formula; space group; method; result
Sn8CoZn7Cu16S32; I-4, #82; DFT (r2SCAN); "conventional cell volume 2531 Å³; number of atoms in the cell 128; volume per atom 19.77 Å³"
GaTi4S8; F-43m, #216; DFT (r2SCAN); "conventional cell volume (Z = 4) 991.4 Å³; volume per atom 19.07 Å³"